Computed values

1. PtSn5Se4 [#139], recoil-free γ-ray resonance absorption by tin-119: r2SCAN+rVV10 average isomer shift relative to CaSnO3 or SnO2 3.17 mm/s
2. YFe6Sn6 [P6/mmm], 119Sn Mössbauer spectrum: r2SCAN average isomer shift relative to CaSnO3 or SnO2 1.78 mm/s
3. La2MgSn8 [P4/mmm], 119Sn Mössbauer spectrum: r2SCAN average isomer shift relative to CaSnO3 or SnO2 2.52 mm/s
4. CaFe4Sn6 [Fmm2], 119Sn Mössbauer spectrum: r2SCAN average isomer shift relative to CaSnO3 or SnO2 2.11 mm/s